Calculated properties

Calculations on LiRaP (space group Pnma) with r2SCAN+rVV10 yield a nearest-neighbour bond length d(Li–P) of 2.56 Å and a nearest-neighbour bond length d(Li–Ra) of 3.26 Å.

Calculations on ZrAuSn2 (space group P4/mmm) (in the ZrAuGe2 lattice) with TM (remark: doubtful) yield a mean carrier speed at the Fermi energy of 5.204 10⁵ m/s.